According to SCAN+rVV10, CrScNa₂O₄ (space group #10) has a unit-cell volume of 86.07 Å³, a number of atoms in the cell of 8 and a volume per atom of 10.76 Å³.
At the PET-MAD-S 1.6 (machine-learned potential) level, SnGe₂SeTe₂ (space group #156) shows a unit cell volume (6 atoms) of 169.6 Å³.